Q: What does r²SCAN+rVV10 give for Tl3Ce2PuS6 (space group C2/m)?
A: The electron effective mass along [100] is 12 mₑ, the m_e*[010] is 17 mₑ and the conduction-band effective mass normal to the (001) plane is 34 mₑ.

Task: estimate the DFT-r2SCAN result for Ti2Bi (space group I4/mmm).
Answer: free-carrier plasma frequency 2.70 eV, v_F,rms 3.47 ×10⁵ m/s, ρ·λ 25.4 ×10⁻¹⁶ Ω m², smallest intraband plasma frequency 1.07 eV, maximum plasma frequency 3.22 eV and resistivity scaling figure of merit ρλ for the best axis 18.2 ×10⁻¹⁶ Ω m²

Q: What does DFT-r2SCAN give for Sc2WAl3 (space group P6_3/mmc)?
A: The unscreened Drude plasma frequency ħω_p is 2.98 eV, the lowest principal unscreened plasma frequency is 2.50 eV, the energy of the lowest-lying plasmon is 16.11 eV, the solar-weighted absorptance of an optically thick sample is 44 %, the daylight transmission at 10 nm thickness is 21 % and the hyperbolic bandwidth is 0.00 eV.

Task: estimate the HISS+SOC result for the (110) surface of Ba2SeTe (space group P4/mmm) (10.1 Å film).
Answer: conduction band minimum below the vacuum level 2.22 eV

Q: What does r²SCAN+rVV10 give for KCu2TaSe4 (space group Ama2)?
A: The pressure derivative of the band gap is -37.0 meV/GPa, the calculated ∂E_g/∂(ln V) is 0.97 eV, the calculated volume deformation potential of the minimum direct band gap is 0.79 eV and the modulus of hydrostatic compression is 26.3 GPa.

Q: What does DFT-HSE06 give for C12H18Br2N2O2 (space group P-1)?
A: The calculated E_gap is 2.68 eV.

Task: estimate the MACE-MPA-0 (machine-learned potential) result for TaPt (space group Amm2) (constrained to the MoPt lattice) (remark: without LO-TO splitting).
Answer: maximum zone-center phonon frequency (no LO-TO splitting) 193 1/cm

Q: What does DFT-r2SCAN give for a neutral C vacancy in HoFeC2 (space group Amm2) (C-rich)?
A: The energy of formation is 1.21 eV.

Q: What does DFT-PBEsol give for Hg7S2Te5 (space group R3m) (at 1 GPa)?
A: The calculated E_gap is 0.00 eV.

Task: estimate the DFT-r2SCAN result for Ti4Ta3 (space group P2_1/m).
Answer: electronic density of states N(E_F) with SO coupling 1.17 per eV per atom and cohesive energy with SOC 5.81 eV per atom

Q: What does r²SCAN+D4 give for gallium(II) sulfide (space group R3m)?
A: The maximum directional lattice thermal conductivity at 300 K from the Boltzmann transport equation with r2SCAN is 40.68 W m-1 K-1.

Task: estimate the DFT-r2SCAN result for SrCuIn (space group P2_1/m).
Answer: Cu quadrupolar coupling magnitude 29.1 MHz, maximum copper nuclear quadrupole resonance (NQR) frequency 14.6 MHz, main component V_zz of the EFG tensor at In -15.7 ×10²¹ V/m², η of the EFG at In 0.13, In quadrupolar coupling magnitude 294 MHz and maximum indium nuclear quadrupole resonance (NQR) frequency 48.9 MHz

Q: What does DFT-r2SCAN give for Zn3AsP (space group P2_1/m)?
A: The elastic tensor component C11 is 56.2 GPa, the elastic tensor component C12 is 40.3 GPa, the elastic tensor component C13 is 30.6 GPa, the elastic tensor component C22 is 133 GPa, the elastic tensor component C23 is 18.1 GPa and the elastic tensor component C33 is 43.0 GPa.

Task: estimate the DFT-r2SCAN result for ScHfIn2 (space group P4/mmm).
Answer: main component V_zz of the EFG tensor at Sc 1.25 ×10²¹ V/m², η of the EFG at Sc 0.00, Sc quadrupolar coupling magnitude 6.65 MHz, maximum scandium nuclear quadrupole resonance (NQR) frequency 1.42 MHz, main component V_zz of the EFG tensor at Hf 15.1 ×10²¹ V/m² and η of the EFG at Hf 0.00

Q: What does r²SCAN+rVV10 give for CdAsP (space group Pna2_1)?
A: The cell volume per atom is 24.9 Å^3/atom.

Task: estimate the DFT-HSE06 result for GaSb(110) grown on AlInAs2(112) [zincblende (110)], fit 2 (remark: not checked against measurements).
Answer: valence band offset ΔE_v (positive if lower in AlInAs2) 0.86 eV and conduction band offset ΔE_c (positive if lower in AlInAs2) 0.09 eV

Task: estimate the DFT-r2SCAN result for Ti2RhAuAl2 (space group P-6m2).
Answer: largest sphere-integrated spin magnetisation 0.48 Bohr magnetons

Task: estimate the DFT-r2SCAN result for LuTiGe (space group P4/nmm).
Answer: DOS at the Fermi level 0.40 per eV per atom

Q: What does r²SCAN+rVV10 give for K2Sc2Bi2Se (space group I4/mmm)?
A: The DOS at the Fermi level is 0.18 per eV per atom.

Task: estimate the HSE06 + spin-orbit coupling result for conduction electrons in Hg2CdO2(SO4) (space group P-1).
Answer: absolute Seebeck coefficient S(T = 900 K) at doping level N = 1e+18 cm⁻³ -548 μV/K, absolute Seebeck coefficient S(T = 900 K) at doping level N = 1e+19 cm⁻³ -351 μV/K and absolute Seebeck coefficient S(T = 900 K) at doping level N = 1e+20 cm⁻³ -167 μV/K

Q: What does DFT-r2SCAN give for Zr in place of Ni at the interface of NiGe(010) on Ge(001) (1.55×10¹⁴ per cm²) (remark: another sort of site lies lower; the Fermi level reaches a band edge; a lone dopant may differ; an idealized interface; this method failed its lab check)?
A: The electron injection barrier at the contact is 0.36 eV and the hole barrier height is 0.00 eV.

Task: estimate the DFT-HSE06 result for Mg on Hf's site next to S on O's site in monoclinic HfO2 (space group P21/c) (remark: Mg_Hf–S_O(+6) may not be converged; Mg_Hf–S_O(+4) may not be converged).
Answer: trap level E_t − E_v (6+/4+) 0.69 eV and trap depth E_c − E_t (6+/4+) 5.00 eV

Task: estimate the r²SCAN+rVV10 result for Fr3BeCl5 (space group I4/mcm).
Answer: 3p-projected electron count per Cl site in the occupied bands 5.6 and normalized first moment of the occupied Cl 3p projected density of states about the VBM -1.18 eV

Q: What does DFT-r2SCAN give for LiY2Ir (space group Fm-3m)?
A: The enthalpy of formation is -0.59 eV per atom.